SiC in #44 by r²SCAN+rVV10 => ΔEf 0.17 eV per atom; vs experiment: SiC (β, cubic, F-43m): formation enthalpy = -65.3 kJ/mol, or -0.338 eV/atom (298 K)